According to MACE-MPA-0 (machine-learned potential), TlBa$_{2}$SbO$_{6}$ [P4/mmm] has a unit cell volume of 157.6 Å³, a number of atoms in the cell of 10 and a volume per atom of 15.76 Å³.
According to r2SCAN+rVV10, PdRbCsGe$_{2}$ [Pmma] has a unit cell volume of 332.7 Å³ and a number of atoms in the cell of 10.
At the DFT-r2SCAN level, Mg2PtGa [Fm-3m] shows a unit cell volume of 265.1 Å³ and a number of atoms in the cell of 16.
At the DFT-PBEsol level, orthorhombic cesium lead bromide shows a unit cell volume (Z = 4) of 734.2 Å³.
According to DFT-PBEsol, ZnHg$_{2}$BeTe$_{4}$ [R3m] has a unit cell volume (hexagonal axes, Z = 3) of 713.0 Å³.
At the bond-order (force field) level, Cd$_{4}$TeSe$_{3}$ [P$\bar{4}$3m] shows a unit cell volume of 232.6 Å³, a number of atoms in the cell of 8 and a volume per atom of 29.08 Å³.
At the DFT-PBE level, BaLiP [P$\bar{6}$m2] shows a unit cell volume (Z = 1) of 76.17 Å³.
At the r2SCAN+rVV10 level, CuPt-ordered GaInP$_{2}$ shows a unit cell volume (hexagonal axes) of 273.0 Å³ and a number of formula units Z of 3.
According to r2SCAN+U, RbNpS$_{2}$O$_{8}$ [P2$_{1}$/c] has a unit cell volume (48 atoms) of 694.1 Å³.
At the DFT-r2SCAN level, PtS2 [Pnnm] shows a unit cell volume (6 atoms) of 108.0 Å³ and a volume per atom of 18.00 Å³.
At the DFT-r2SCAN level, PbSn$_{2}$Te$_{3}$ [C2/m] shows a unit cell volume of 398.1 Å³ and a number of atoms in the cell of 12.
According to DFT-r2SCAN, AlNb$_{2}$Sc$_{2}$C$_{2}$Br [P6$_{3}$/mmc] has a unit cell volume (Z = 2) of 248.0 Å³ and a volume per atom of 15.50 Å³.
According to PET-OMat-S (machine-learned potential), FeSeS [P2/m] has a unit cell volume of 91.21 Å³ and a number of formula units Z of 2.
According to DFT-r2SCAN, Co$_{2}$TbB$_{2}$ [I4/mmm] has a unit cell volume (10 atoms) of 117.8 Å³.
According to WC, GeSi$_{2}$ [P3m1] has a unit cell volume (Z = 2) of 125.8 Å³.
According to DFT-r2SCAN, orthorhombic perovskite samarium scandate has a unit cell volume (20 atoms) of 253.6 Å³.